Computed values

DFT (r2SCAN) run on BaRh5P2 (Immm) finished: shear elastic modulus = 62.5 GPa, Young's modulus (Y) = 164 GPa, Poisson ratio = 0.31, density = 9.04 g/cm3, K = 144 GPa, universal elastic anisotropy index = 0.75
r2SCAN+rVV10 run on SnGeS2 (Pmc21) finished: shear elastic modulus = 23.9 GPa, Young's modulus (Y) = 57.6 GPa, Poisson ratio = 0.21, density = 4.68 g/cm3, K = 30.1 GPa, universal elastic anisotropy index = 1.3